DFT results

crystal & symmetry & system & method & 50% quantile of the κL-weighted phonon frequency distribution for a 100 nm grain size [1/cm] & 90% quantile of the κL-weighted phonon frequency distribution for a 100 nm grain size [1/cm] \\
\hline
AuP & Imma & at 300 K & DFT (r2SCAN) & 64 & 223 \\
Ta₂SrBaO₇ & Immm & at 300 K & DFT (r2SCAN) & 104 & 326 \\
WCa₂SrO₆ & R3 & at 600 K & DFT (r2SCAN) & 59 & 158 \\
K3ScP2 & Ibam & at 300 K & r2SCAN+rVV10 & 54 & 189 \\
TeSe₅ & C2 & at 600 K & r2SCAN+rVV10 & 36 & 92 \\
CdSrB₂O₅ & C2/c & at 300 K & DFT (r2SCAN) & 53 & 136 \\
magnesium orthovanadate & R-3m & at 300 K & DFT (r2SCAN) & 118 & 319 \\
indium metaphosphate & Cc & at 600 K & DFT (r2SCAN) & 51 & 506 \\